Computed values

Crystal  Space group  System  Method  Result
AsH4NO2  P2_1/c, monoclinic  (10-1) surface, top layer HAs, then HO2  r²SCAN+rVV10  outward displacement of the outermost As atoms relative to the slab centre 0.01 Å; outward displacement of the outermost H atoms relative to the slab centre -0.03 Å
InNb2O6  C2/m, monoclinic  (10-1) surface, top layer O, then O and NbO  DFT (r2SCAN)  outward displacement of the outermost O atoms relative to the slab centre -0.18 Å
Heusler AlNbRu2  -  (111) surface, top layer half a layer of Nb, then Ru  DFT (r2SCAN)  outward displacement of the outermost Nb atoms relative to the slab centre -0.22 Å
AlAu2  Pnma, orthorhombic  (001) surface, top layer Au, then Au and Al  DFT (r2SCAN)  outward displacement of the outermost Au atoms relative to the slab centre 0.03 Å
HSi  P-3m1, trigonal  (0001) surface, top layer H, then Si  r²SCAN+rVV10  outward displacement of the outermost H atoms relative to the slab centre 0.00 Å
johannsenite (CaMnO6Si2)  -  (110) surface, top layer O, then Mn  r²SCAN+U  outward displacement of the outermost O atoms relative to the slab centre -0.02 Å
F6SrV  P-1, triclinic  (1-10) surface, top layer F, then F and F  r²SCAN+U  outward displacement of the outermost F atoms relative to the slab centre -0.03 Å
KNdW2O8  C2/m  (11-1) surface, ending in O over O, O and WO2  DFT (r2SCAN)  outward displacement of the outermost O atoms relative to the slab centre 0.38 Å
F6RhZn  R-3, rhombohedral  (01-12) surface, top layer F, then 2 F  DFT (r2SCAN)  outward displacement of the outermost F atoms relative to the slab centre 0.08 Å
CrFO4S  C2/c, monoclinic  (11-1) surface, top layer O, then S, O and 2 O  r²SCAN+U  outward displacement of the outermost O atoms relative to the slab centre -0.01 Å
Al2O9Y4  P2_1/c, monoclinic  (011) surface, top layer O, then O and Al  DFT (r2SCAN)  outward displacement of the outermost O atoms relative to the slab centre -0.17 Å
AuBiCaSr  F-43m, cubic  (110) surface, top layer AuBiCaSr, then AuBiCaSr  r²SCAN+rVV10  outward displacement of the outermost Sr atoms relative to the slab centre 0.11 Å; outward displacement of the outermost Ca atoms relative to the slab centre -0.18 Å; outward displacement of the outermost Au atoms relative to the slab centre -0.29 Å; outward displacement of the outermost Bi atoms relative to the slab centre 0.17 Å